According to HSE06 + spin-orbit coupling, Si0.03125Ge0.96875/MgS on Si0.03125Ge0.96875(110) (remark: this method failed a lab check: barrier for electrons) has a CBO (MgS − Si0.03125Ge0.96875) of 0.483 eV.
At the HSE06 + spin-orbit coupling level, a Sn0.125Si0.875/Ge0.875Si0.125 heterostructure on Si0.0625Ge0.9375(001) shows a CBO (Ge0.875Si0.125 − Sn0.125Si0.875) of 0.493 eV, a VBO (Sn0.125Si0.875 − Ge0.875Si0.125) of -0.327 eV, a computed band gap of Sn0.125Si0.875 of 0.667 eV and a computed band gap of Ge0.875Si0.125 of 0.834 eV.
At the HSE06 + spin-orbit coupling level, a Ga0.8125In0.1875P/Al0.875In0.125As heterostructure on GaAs(001) shows a CBO (Al0.875In0.125As − Ga0.8125In0.1875P) of -0.037 eV, a VBO (Ga0.8125In0.1875P − Al0.875In0.125As) of 0.058 eV, a computed band gap of Ga0.8125In0.1875P of 1.849 eV and a computed band gap of Al0.875In0.125As of 1.869 eV.
According to HSE06 + spin-orbit coupling, a GaAs/In0.125Al0.1875Ga0.6875As0.75P0.25 heterostructure on AlP0.8125Sb0.1875(110) has a CBO (In0.125Al0.1875Ga0.6875As0.75P0.25 − GaAs) of 0.136 eV, a VBO (GaAs − In0.125Al0.1875Ga0.6875As0.75P0.25) of 0.187 eV, a computed band gap of GaAs of 1.38 eV and a computed band gap of In0.125Al0.1875Ga0.6875As0.75P0.25 of 1.70 eV.
According to HSE06 + spin-orbit coupling, a MgSe0.625S0.375/CdSe0.375S0.625 heterostructure on InP(110) has a CBO (CdSe0.375S0.625 − MgSe0.625S0.375) of -1.204 eV, a VBO (MgSe0.625S0.375 − CdSe0.375S0.625) of -0.681 eV, a computed band gap of MgSe0.625S0.375 of 3.640 eV and a computed band gap of CdSe0.375S0.625 of 1.755 eV.
At the HSE06 + spin-orbit coupling level, a ZnSe/MgSe0.1875S0.8125 heterostructure on ZnSe(001) shows a CBO (MgSe0.1875S0.8125 − ZnSe) of 0.474 eV, a VBO (ZnSe − MgSe0.1875S0.8125) of 1.306 eV, a computed band gap of ZnSe of 2.323 eV and a computed band gap of MgSe0.1875S0.8125 of 4.103 eV.
At the HSE06 + spin-orbit coupling level, an In0.9375Ga0.0625As0.625P0.375/InP heterostructure on InP(001) shows a CBO (InP − In0.9375Ga0.0625As0.625P0.375) of 0.290 eV, a VBO (In0.9375Ga0.0625As0.625P0.375 − InP) of 0.375 eV, a computed band gap of In0.9375Ga0.0625As0.625P0.375 of 0.719 eV and a computed band gap of InP of 1.384 eV.
At the HSE06 + spin-orbit coupling level, an AlP/Ga0.6875Al0.3125As heterostructure on AlP(001) shows a CBO (Ga0.6875Al0.3125As − AlP) of 0.508 eV, a VBO (AlP − Ga0.6875Al0.3125As) of -1.140 eV, a computed band gap of AlP of 2.250 eV and a computed band gap of Ga0.6875Al0.3125As of 1.618 eV.